First-principles data

| Crystal | Space group | Method | Remark | E_form [eV/atom] |
|---|---|---|---|---|
| TiCu3NaTe4 | P-43m, cubic | r2SCAN+rVV10 | - | -0.46 |
| BaLaS2F | P4/nmm | GGA-PBEsol | - | -2.65 |
| Zn6RhMg12 | R-3, rhombohedral | r²SCAN | - | -0.12 |
| Zn2Rh2MgLi | P1, triclinic | PET-MAD-S 1.6 (machine-learned potential) | - | -0.38 |
| ZrYSbO6 | P312, trigonal | RPA@r2SCAN | doubtful: it includes the strain energy of another functional's geometry | -2.91 |
| InCu3 | Pmmn, orthorhombic | MACE-MPA-0 (machine-learned potential) | - | 0.00 |
| Sn2Ge2SSe3 | Cmmm, orthorhombic | WC | doubtful: it includes the strain energy of another functional's geometry | -0.32 |
| Zn3Sc5 | P4/mmm, tetragonal | r²SCAN | - | -0.29 |
| monohydrocalcite (CaCO3·H2O) | - | r2SCAN+rVV10 | - | -1.95 |
| EuLuCuTe3 | Cmcm | r2SCAN+rVV10 | - | -1.33 |
| Lu4Na2Si9ON16 | Cm, monoclinic | r²SCAN | - | -1.53 |
| AlGa7As2Sb6 | Pm, monoclinic | r²SCAN | - | -0.27 |